Simulation summary

r2SCAN run on BaAgF6 (R-3m) finished: computed insulating-spin bandgap = 1.77 eV
r²SCAN+U run on K2NiRh3F12 (R-3m) finished: computed insulating-spin bandgap = 1.79 eV
r2SCAN run on trirutile copper(II) tantalate finished: computed insulating-spin bandgap = 2.86 eV
r²SCAN+U run on Sr2NiReO6 (I4/m) finished: computed insulating-spin bandgap = 2.68 eV
r2SCAN run on Ag3GeF8 (C222) finished: computed insulating-spin bandgap = 2.40 eV
r2SCAN run on Ba4Cu6F19 (I23) finished: computed insulating-spin bandgap = 4.45 eV
r2SCAN run on LiTlOs2O8 (C2/m) finished: computed insulating-spin bandgap = 2.72 eV
r2SCAN run on Rb2Na(CO3)2 (R-3m) finished: computed insulating-spin bandgap = 6.03 eV
r2SCAN run on LiEu2H4 (I4/mmm) finished: computed insulating-spin bandgap = 3.33 eV